At the r²SCAN level, a neutral N vacancy in Mg7Be16N15 (P-31m) shows a ΔM_tot per vacancy of 1 μ_B.
At the r²SCAN level, a neutral O vacancy in Ni5Ta3O12 (R-3) shows a ΔM_tot per vacancy of 0.00 μ_B.
According to r²SCAN, a neutral Al vacancy in SmGd3Al4O12 (Pm) (remark: 4f moments left out) has a ΔM_tot per vacancy of -1 μ_B.
According to r²SCAN, a neutral O vacancy defect in Sc4SbO16As3 (P-4m2) has a ΔM_tot per vacancy of 0.00 μ_B.
At the r²SCAN level, a neutral N vacancy defect in ZrScMgN3 (P3112) shows a ΔM_tot per vacancy of 0.00 μ_B.
According to r²SCAN, a neutral O vacancy in YNb2O6 (C2/m) has a ΔM_tot per vacancy of 0.05 μ_B.
At the r²SCAN level, a neutral S vacancy defect in SnPb4TeS4 (R3m) shows a ΔM_tot per vacancy of 0.00 μ_B.
According to r²SCAN, a neutral Nb vacancy in NbB3 (C2/c) has a ΔM_tot per vacancy of 0.00 μ_B.